PdTe<sub>2</sub>–monolayer GaSe interface
functional: r2SCAN+rVV10
ideal work of separation (unrelaxed): 0.233 J/m^2
interlayer distance: 3.572 Å
WF of the contact: 4.790 eV
shift of the vacuum level caused by the 2D overlayer: -0.164 eV

Cu(100)–monolayer WSe<sub>2</sub> interface
functional: r2SCAN+rVV10
ideal work of separation (unrelaxed): 0.855 J/m^2
interlayer distance: 2.48 Å
WF of the contact: 4.661 eV
shift of the vacuum level caused by the 2D overlayer: -0.445 eV

monolayer PtTe2 on NbSe2
functional: r2SCAN+rVV10
ideal work of separation (unrelaxed): 0.360 J/m^2
interlayer distance: 3.24 Å
WF of the contact: 5.81 eV
shift of the vacuum level caused by the 2D overlayer: -0.958 eV

Ti<sub>2</sub>CCl<sub>2</sub>–monolayer WSe<sub>2</sub> interface
functional: r2SCAN+rVV10
ideal work of separation (unrelaxed): 0.284 J/m^2
interlayer distance: 3.37 Å
WF of the contact: 4.62 eV
shift of the vacuum level caused by the 2D overlayer: 0.0935 eV

monolayer BiOCl on Re(0001)
functional: r2SCAN+rVV10
ideal work of separation (unrelaxed): 0.513 J/m^2
interlayer distance: 2.671 Å
WF of the contact: 5.131 eV
shift of the vacuum level caused by the 2D overlayer: -0.783 eV

Ru(11-20)–monolayer antimonene interface
functional: r2SCAN+rVV10
remark: the sheet didn't stay whole
ideal work of separation (unrelaxed): 4.49 J/m^2
interlayer distance: 1.66 Å
WF of the contact: 4.47 eV
shift of the vacuum level caused by the 2D overlayer: -0.232 eV

monolayer α-In2Se3 (octahedral In down) on Bi(0001)
functional: r2SCAN+rVV10
ideal work of separation (unrelaxed): 0.333 J/m^2
interlayer distance: 3.126 Å
WF of the contact: 4.222 eV
shift of the vacuum level caused by the 2D overlayer: -0.422 eV

TaC(100)–monolayer GeSe interface
functional: r2SCAN+rVV10
ideal work of separation (unrelaxed): 0.873 J/m^2
interlayer distance: 2.94 Å
WF of the contact: 3.65 eV
shift of the vacuum level caused by the 2D overlayer: 0.207 eV

Pt(110)–monolayer h-BN interface
functional: r2SCAN+rVV10
ideal work of separation (unrelaxed): 0.652 J/m^2
interlayer distance: 2.762 Å
WF of the contact: 5.429 eV
shift of the vacuum level caused by the 2D overlayer: -1.317 eV

Sb(0001)–monolayer WSSe (Se side down) interface
functional: r2SCAN+rVV10
ideal work of separation (unrelaxed): 0.251 J/m^2
interlayer distance: 3.591 Å
WF of the contact: 4.177 eV
shift of the vacuum level caused by the 2D overlayer: 0.625 eV

W(110)–monolayer GaTe interface
functional: r2SCAN+rVV10
ideal work of separation (unrelaxed): 1.310 J/m^2
interlayer distance: 2.58 Å
WF of the contact: 4.930 eV
shift of the vacuum level caused by the 2D overlayer: -0.688 eV

Td-WTe<sub>2</sub>–monolayer BiOI interface
functional: r2SCAN+rVV10
ideal work of separation (unrelaxed): 0.222 J/m^2
interlayer distance: 3.63 Å
WF of the contact: 4.74 eV
shift of the vacuum level caused by the 2D overlayer: -0.0102 eV

MoSi<sub>2</sub>(110)–monolayer α-In<sub>2</sub>Se<sub>3</sub> (tetrahedral In down) interface
functional: r2SCAN+rVV10
remark: the sheet didn't stay whole
ideal work of separation (unrelaxed): 1.899 J/m^2
interlayer distance: 2.39 Å
WF of the contact: 4.190 eV
shift of the vacuum level caused by the 2D overlayer: 1.056 eV

VN(100)–monolayer α-In<sub>2</sub>Se<sub>3</sub> (octahedral In down) interface
functional: r2SCAN+rVV10
ideal work of separation (unrelaxed): 0.713 J/m^2
interlayer distance: 2.88 Å
WF of the contact: 3.79 eV
shift of the vacuum level caused by the 2D overlayer: 0.0121 eV

monolayer WSSe (Se side down) on Nb(110)
functional: r2SCAN+rVV10
ideal work of separation (unrelaxed): 1.368 J/m^2
interlayer distance: 2.457 Å
WF of the contact: 4.723 eV
shift of the vacuum level caused by the 2D overlayer: 0.111 eV

Fe(110)–monolayer WS<sub>2</sub> interface
functional: r2SCAN+rVV10
ideal work of separation (unrelaxed): 1.330 J/m^2
interlayer distance: 2.186 Å
WF of the contact: 4.978 eV
shift of the vacuum level caused by the 2D overlayer: -0.396 eV

Tl(0001)–monolayer phosphorene interface
functional: r2SCAN+rVV10
ideal work of separation (unrelaxed): 0.539 J/m^2
interlayer distance: 3.11 Å
WF of the contact: 3.63 eV
shift of the vacuum level caused by the 2D overlayer: 0.714 eV

Ru(0001)–monolayer Bi<sub>2</sub>Se<sub>3</sub> interface
functional: r2SCAN+rVV10
ideal work of separation (unrelaxed): 1.81 J/m^2
interlayer distance: 2.18 Å
WF of the contact: 5.14 eV
shift of the vacuum level caused by the 2D overlayer: -0.422 eV

Au(110)–monolayer SnS interface
functional: r2SCAN+rVV10
ideal work of separation (unrelaxed): 1.09 J/m^2
interlayer distance: 2.45 Å
WF of the contact: 5.04 eV
shift of the vacuum level caused by the 2D overlayer: -0.929 eV

Au(111)–monolayer MoTe<sub>2</sub> interface
functional: r2SCAN+rVV10
ideal work of separation (unrelaxed): 0.784 J/m^2
interlayer distance: 2.84 Å
WF of the contact: 5.15 eV
shift of the vacuum level caused by the 2D overlayer: -0.856 eV

ZrSiS–monolayer SnS<sub>2</sub> interface
functional: r2SCAN+rVV10
ideal work of separation (unrelaxed): 0.247 J/m^2
interlayer distance: 3.332 Å
WF of the contact: 4.826 eV
shift of the vacuum level caused by the 2D overlayer: 0.390 eV

RuAl(110)–monolayer PtS<sub>2</sub> interface
functional: r2SCAN+rVV10
remark: the sheet didn't stay whole
ideal work of separation (unrelaxed): 2.07 J/m^2
interlayer distance: 2.22 Å
WF of the contact: 4.86 eV
shift of the vacuum level caused by the 2D overlayer: 0.453 eV

monolayer HfS2 on Ti(0001)
functional: r2SCAN+rVV10
remark: the sheet didn't stay whole
ideal work of separation (unrelaxed): 3.52 J/m^2
interlayer distance: 1.81 Å
WF of the contact: 4.70 eV
shift of the vacuum level caused by the 2D overlayer: 0.234 eV

Pt(100)–monolayer MoS<sub>2</sub> interface
functional: r2SCAN+rVV10
ideal work of separation (unrelaxed): 1.70 J/m^2
interlayer distance: 2.22 Å
WF of the contact: 5.82 eV
shift of the vacuum level caused by the 2D overlayer: -0.739 eV